- MgGeN2 (Cm): r²SCAN specific heat c_v at 298 K 0.545 J g⁻¹ K⁻¹
- PaCsOS2 (P21/m, #11): r²SCAN+rVV10 specific heat c_v at 298 K 0.254 J g⁻¹ K⁻¹
- IrAsSe (Pca21, #29): r²SCAN specific heat c_v at 298 K 0.199 J g⁻¹ K⁻¹
- CrTi6O12 (P-1): r²SCAN+U specific heat c_v at 298 K 0.656 J g⁻¹ K⁻¹
- Ca3PI3 (I4132, #214): r²SCAN+rVV10 specific heat c_v at 298 K 0.314 J g⁻¹ K⁻¹